First-principles data

With r²SCAN+rVV10, we obtain for C17H19ClO [P-1] an energy above hull of 140 meV/atom, a cohesive energy of 4.85 eV/atom and a density of 1.33 g/cm³.
With r²SCAN+rVV10, we obtain for orthorhombic Cs2LiAsS4 [Cmc21, No. 36] an energy above hull of 20 meV/atom, a cohesive energy of 3.38 eV/atom and a density of 3.35 g/cm³.